{"formula": "NiZnAs", "sg": "F-43m, #216", "xc": "r2SCAN", "energy above hull [meV/atom]": 8, "cohesive energy [eV/atom]": 3.25, "states at Fermi level [per eV per atom]": 0.45, "unenhanced Sommerfeld coefficient [mJ/(mol K²)]": 3.18, "density [g/cm³]": 7.47}